Calculated properties

| compound | space group | method | result |
|---|---|---|---|
| NaInP2 | P2_1, #4 | r²SCAN+rVV10 | unit cell volume (8 atoms) 201.0 Å³ |
| BiTeSe | P21/c | r2SCAN meta-GGA | unit cell volume (Z = 4) 388.2 Å³; volume per atom 32.35 Å³ |